First-principles data

a-Al₂O₃–Al₃Mo interface by r²SCAN (remark: a learned potential made the glass) → work function of the parted electrode 4.17 eV, unrelaxed work of separation 1.40 J/m²
a-Al₂O₃–Al₃Ca interface by r²SCAN (remark: a learned potential made the glass) → work function of the parted electrode 2.69 eV, unrelaxed work of separation 1.60 J/m²
a-HfSiO₄–Ni₃Zn interface by r²SCAN (remark: a learned potential made the glass) → work function of the parted electrode 4.23 eV, unrelaxed work of separation 0.812 J/m²
a-HfO₂–Ti₃Co interface by r²SCAN (remark: a learned potential made the glass) → work function of the parted electrode 3.59 eV, unrelaxed work of separation 3.72 J/m²
crystalline Rh on amorphous HfO2 with 7 O/nm² between them by r²SCAN (remark: a learned potential made the glass) → work function of the parted electrode 6.235 eV, unrelaxed work of separation 1.347 J/m²
a-Al₂O₃–W₃Nb interface by r²SCAN (remark: a learned potential made the glass) → work function of the parted electrode 3.90 eV, unrelaxed work of separation 2.87 J/m²
largely disordered NiTa on amorphous ZrO2 with 2 O/nm² between them by r²SCAN (remark: a learned potential made the glass) → work function of the parted electrode 4.244 eV, unrelaxed work of separation 3.700 J/m²
Ir3Ta on amorphous HfO2 by r²SCAN (remark: a learned potential made the glass) → work function of the parted electrode 4.593 eV, unrelaxed work of separation 2.477 J/m²
a-ZrO₂–BaHf interface by r²SCAN (remark: a learned potential made the glass) → work function of the parted electrode 2.44 eV, unrelaxed work of separation 2.73 J/m²
a-HfO₂–CaPt interface by r²SCAN (remark: a learned potential made the glass) → work function of the parted electrode 2.617 eV, unrelaxed work of separation 2.386 J/m²
largely disordered Pd3Lu on amorphous Al2O3 with 7 O/nm² between them by r²SCAN (remark: a learned potential made the glass) → work function of the parted electrode 3.842 eV
a-HfSiO₄–crystalline WC interface, with 4.5 O/nm² at the interface by r²SCAN (remark: a learned potential made the glass) → work function of the parted electrode 5.990 eV